Simulation summary

crystal & space group & theory & result \\
\hline
YGe & Pnma & r2SCAN & nearest neighbours (Ge–Ge) 2.65 Å; nearest neighbours (Y–Ge) 2.97 Å \\
SrCaNiWO6 & Pc & r2SCAN+U & nearest neighbours (W–O) 1.91 Å; nearest neighbours (Ni–O) 2.05 Å; nearest neighbours (Ca–O) 2.37 Å; nearest neighbours (Sr–O) 2.47 Å \\